[PET-OMat-S (machine-learned potential)] Y5Te [P4/mmm]: lowest optical phonon at the zone centre (negative if imaginary) = 46.13 cm⁻¹
[r2SCAN+rVV10] cubic tripotassium antimonide: gap slope with pressure = 270 meV/GPa, calculated gap slope with log volume = -4.33 eV, calculated least direct gap slope with log volume = -4.33 eV, hydrostatic bulk modulus = 16.0 GPa
[r2SCAN meta-GGA] Ti5TaCo4 [P4/mmm]: interband ε2 (3 eV) = 25, interband ε2 (5 eV) = 9.7
[r2SCAN meta-GGA] cubic yttrium sesquioxide [Ia-3], nearest-neighbor Ca_{Y}–Ge_{Y} pair (remark: some electrons of Ca_Y–Ge_Y(-3) may be the host's own; some electrons of Ca_Y–Ge_Y(-4) may be the host's own): transition level above valence band (-3/-4) = 4.80 eV
[r2SCAN meta-GGA] Sc8Te [I4/mmm]: magnetisation = 0.013 T, spin polarisation at Fermi level = -11 %
[r2SCAN+rVV10] RbLiU2Se5 [I4/mcm]: electron mass (in the ab plane) = 2.6 m_e, electron mass (along c) = 45 m_e
[MS1] 3R-tungsten(IV) sulfide [R3m], strained +2.25% in shear between [11-20] and [0001]: calculated smallest direct gap = 1.979 eV; vs observed: unstrained WS2 (3R, R3m): smallest direct gap 2.06 eV (77 K, A exciton transition energy, exciton binding not added)
[r2SCAN meta-GGA] Sc3Mg2 [P4/mmm]: states at the Fermi level per eV per atom of its element (Sc 3d) = 1.15
[AM05] lithium fluoride (LiF): calculated least direct gap = 9.00 eV; vs observed: band gap 13.6 eV (direct, at zone centre)
[optB88-vdW] RbY2InS4 [P-6m2], (11-20) plane strained biaxially by +2%: volume = 27.1 Å³ per atom
[r2SCAN+U] barium ferroniobate (Ba2FeNbO6) [Fm-3m], T/K = 600: frequency below which heat is carried in 100 nm grains (50%) = 108 cm-1, frequency below which heat is carried in 100 nm grains (90%) = 320 cm-1
[r2SCAN meta-GGA] La2ScPd4Si3 [P-4m2]: resistivity times mean free path along worst axis = 31.8 ×10⁻¹⁶ Ω m²